Compound	Functional	Remark	Result
F-43m ScPdSb(110) on Pnma La2TiO5(001)	r2SCAN+rVV10	-	work of separation 1.42 J/m²; shortest distance across the interface 2.01 angstrom; interface dipole 1.86 eV
aluminum (001) on top of Al-terminated aluminum diboride (0001) (aluminium diboride structure)	r2SCAN+rVV10	-	work of separation 2.04 J/m²; work of adhesion (capped at twice the metal surface energy) 2.04 J/m²; contact angle 45 deg; equilibrium interfacial distance d0 2.06 angstrom
Pnma CoB(001) on Cmcm Nb2B3(010)	r2SCAN+rVV10	-	work of separation 4.70 J/m²; shortest distance across the interface 2.14 angstrom; ΔΦ (film relative to the substrate) 0.73 eV
Pt(111) on MgAl2O4(001) (spinel structure)	r2SCAN+rVV10	this method failed a lab check: a work of adhesion's change between two substrates	work of separation 0.92 J/m²; work of adhesion (capped at twice the metal surface energy) 0.92 J/m²; contact angle 124 deg